Calculated properties

r2SCAN run on rhombohedral scandium fluoride [R-3c, #167] finished: average phonon frequency of the Sc atoms = 315 cm-1, average phonon frequency of the F atoms = 266 cm-1
r2SCAN run on Co-Ga-Al compound CoGa2Al6 [P-62m, #189] finished: volume per atom = 15.6 Å³/atom
r²SCAN+SOC run on C6H14O [C2/m, #12] finished: spin splitting of the valence band = 0.00 meV, valence-band linear Rashba/Dresselhaus spin-splitting coefficient = 0.00 eV Å, conduction-band spin splitting = 0.00 meV, SOC-induced spin-splitting parameter α (conduction band) = 0.00 eV Å
r2SCAN run on Ni-Zn-Sn compound NiZnSn [P4/nmm, #129] finished: electric field gradient V_zz at Ni = 0.62 ×10²¹ V/m², asymmetry parameter of the electric field gradient at Ni = 0.02, absolute value of the nuclear quadrupole coupling constant of nickel = 2.44 MHz, highest ν_NQR(Ni) = 1.22 MHz, electric field gradient V_zz at Zn = -1.32 ×10²¹ V/m², asymmetry parameter of the electric field gradient at Zn = 0.02